HSE06 gives IrPTe [P213] (remark: without LO-TO splitting) a highest zone-center phonon of 398 cm-1.
SevenNet-0 (machine-learned potential) gives Hg3SSeTe [Cm] (on the lattice of Cd3SSeTe) (remark: without LO-TO splitting) a highest zone-center phonon of 231 cm-1.
r2SCAN+rVV10 gives NbN2F5 [Imm2] a mean Bader basin volume (Nb) of 9.1 Å³, a mean Bader basin volume (N) of 16.3 Å³ and a mean Bader basin volume (F) of 15.7 Å³.
HSE06 gives a neutral Rh-site vacancy (next to 3 Cu and 9 Rh) in Rh3Cu [P-6m2] (36-atom cell) (remark: doubtful: the average over energy may be far from the value at the Fermi level itself, and can even change the other way) a density of states within about 0.4 eV of the Fermi level of 1.045 states/eV per atom.
HSE06 gives RbLi6NpO6 [R-3m] a computed band gap of 3.17 eV.
HSE06 + spin-orbit coupling gives mobile holes (h⁺) in Y2Ag2Te3Se [Cm] a Seebeck coefficient at 600 K (doping 1e+18 per cm³) of 460 μV/K, a Seebeck coefficient at 600 K (doping 1e+19 per cm³) of 268 μV/K and a Seebeck coefficient at 600 K (doping 1e+20 per cm³) of 114 μV/K.
SOGGA predicts that Be at the Ni position in BaNiO3 [P63mc] (1 in 6) has a net spin moment of the cell of 1.997 μB and a largest spin moment on one atom of 0.303 μB.
r2SCAN+U predicts that BaMnGaF7 [C2/c] has a shear modulus of 28 GPa and a Young's modulus of 74 GPa.